DFT results

| formula | symmetry | functional | V/N [Å^3/atom] |
|---|---|---|---|
| triclinic SnAu2BaSe3S | P1 | r2SCAN+rVV10 | 28.1 |